First-principles data

## Ta₃NbTi₂C₆ (P3m1, trigonal)
HISS results
volume of the conventional unit cell: 127.0 Å³
number of formula units Z: 1

## Sc₂Ni₃ (Cmce, orthorhombic)
r2SCAN results
volume of the conventional unit cell (20 atoms): 298.8 Å³

## Hf₃ZrC₂N₂ (Pm, monoclinic)
MACE-MPA-0 (machine-learned potential) results
volume of the conventional unit cell: 96.90 Å³
number of formula units Z: 1

## TiP-type zirconium monophosphide
PBEsol results
volume of the conventional unit cell (8 atoms): 145.0 Å³

## La₂Co₂Ag (Cmmm, orthorhombic)
r2SCAN results
volume of the conventional unit cell: 227.2 Å³
number of atoms in the cell: 10
volume per atom: 22.72 Å³

## Mg₃CrO₆ (R3, rhombohedral)
B1WC results
volume of the conventional unit cell (hexagonal axes, 30 atoms): 294.9 Å³

## Ti₄Mo₅ (Fmmm, orthorhombic)
PBEsol results
volume of the conventional unit cell (Z = 4): 557.5 Å³
volume per atom: 15.49 Å³

## monoclinic Ba₂BiTaO₆
PBEsol results
volume of the conventional unit cell: 310.7 Å³
number of atoms in the cell: 20
volume per atom: 15.53 Å³

## Mg₃Zn₅O₈ (Pm, monoclinic)
PBE results
volume of the conventional unit cell: 205.9 Å³
number of atoms in the cell: 16

## TaCr₂C₂ (R3̄m, rhombohedral)
r2SCAN results
volume of the conventional unit cell (hexagonal axes, 15 atoms): 157.6 Å³
volume per atom: 10.50 Å³

## Fe6GaSn (P-6m2)
PET-OMat-S (machine-learned potential) results
volume of the conventional unit cell: 105.0 Å³
number of atoms in the cell: 8

## VCo₄Si₁₀ (I4/mmm, tetragonal)
MACE-MPA-0 (machine-learned potential) results
volume of the conventional unit cell: 403.7 Å³
number of atoms in the cell: 30